{"compound": "In4NP3", "space_group": "P-4m2", "method": "SevenNet-l3i5+D3(BJ) (machine-learned potential)", "unit cell volume (8 atoms) [Å³]": 179.0, "volume per atom [Å³]": 22.38}
{"compound": "CoPt8", "space_group": "I4/mmm", "method": "MACE-MPA-0 (machine-learned potential)", "cell volume V [Å³]": 274.6, "number of atoms in the cell": 18}
{"compound": "OsInO4", "space_group": "P21/c", "method": "optPBE-vdW", "remark": "doubtful", "volume of the unit cell [Å³]": 147.3, "number of formula units Z": 2}
{"compound": "MnMoF6", "space_group": "R-3", "method": "r2SCAN+U", "volume of the unit cell (hexagonal axes, Z = 3) [Å³]": 338.4}
{"compound": "Y4Ru7Ge6", "space_group": "Im-3m", "method": "r2SCAN meta-GGA", "unit cell volume [Å³]": 578.7, "number of atoms in the cell": 34}
{"compound": "In3PSb2", "space_group": "Imm2", "method": "DFT-LDA", "conventional cell volume (12 atoms) [Å³]": 360.3}
{"compound": "Mo", "method": "LAK", "unit cell volume (2 atoms) [Å³]": 32.69, "volume per atom [Å³]": 16.34}
{"compound": "Ge2SiS6", "space_group": "R-3m", "method": "r2SCAN+rVV10", "cell volume (hexagonal axes) [Å³]": 524.1, "number of atoms in the cell": 27}
{"compound": "In2NiSn", "space_group": "P3m1", "method": "SevenNet-l3i5 (machine-learned potential)", "unit-cell volume [Å³]": 88.81, "number of atoms in the cell": 4}
{"compound": "Co4Rh5Pt", "space_group": "P-3m1", "method": "r2SCAN meta-GGA", "unit-cell volume (10 atoms) [Å³]": 129.0}
{"compound": "LaZnAl", "space_group": "C2/m", "method": "DFT (PBEsol)", "cell volume (12 atoms) [Å³]": 266.2}
{"compound": "In2GaAl3N6", "space_group": "P31m", "method": "DFT (PBE)", "unit-cell volume [Å³]": 150.3, "number of atoms in the cell": 12, "volume per atom [Å³]": 12.52}
{"compound": "Pd3CuAg2", "space_group": "P-3m1", "method": "EAM (force field)", "unit cell volume (Z = 1) [Å³]": 91.59}
{"compound": "stumpflite (PtSb)", "method": "DFT (PBEsol)", "volume of the unit cell (Z = 2) [Å³]": 82.28}
{"compound": "Ru2Be17", "space_group": "P-6m2", "method": "r2SCAN meta-GGA", "conventional cell volume [Å³]": 163.2, "number of atoms in the cell": 19}
{"compound": "TiTaSi", "space_group": "Fddd", "method": "r2SCAN meta-GGA", "volume of the conventional unit cell [Å³]": 757.0, "number of formula units Z": 16}
{"compound": "Ca2GaTaN4", "space_group": "P4mm", "method": "DFT (PBEsol)", "unit cell volume [Å³]": 111.7, "number of formula units Z": 1}
{"compound": "BaSr3Zr4O12", "space_group": "P4/mmm", "method": "r2SCAN meta-GGA", "cell volume V [Å³]": 288.4, "number of formula units Z": 1, "volume per atom [Å³]": 14.42}
{"compound": "V4C3", "space_group": "Cmmm", "method": "DFT (PBEsol)", "unit cell volume (14 atoms) [Å³]": 135.5, "volume per atom [Å³]": 9.676}
{"compound": "Sr2BN2F", "space_group": "Pnma", "method": "r2SCAN meta-GGA", "unit cell volume [Å³]": 393.1, "number of atoms in the cell": 24}
{"compound": "Cu2Al", "space_group": "P21/m", "method": "HSE06 hybrid DFT", "conventional cell volume [Å³]": 76.83, "number of formula units Z": 2}
{"compound": "Mn2Sb", "space_group": "P4/nmm", "method": "MS-B86bl", "remark": "not the ground state; doubtful", "cell volume V (Z = 2) [Å³]": 106.1}
{"compound": "WGa", "space_group": "Pbcm", "method": "r2SCAN meta-GGA", "unit cell volume (80 atoms) [Å³]": 1406, "volume per atom [Å³]": 17.58}
{"compound": "TiVW2N2", "space_group": "Imm2", "method": "vdW-DF", "cell volume V [Å³]": 144.1, "number of atoms in the cell": 12, "volume per atom [Å³]": 12.01}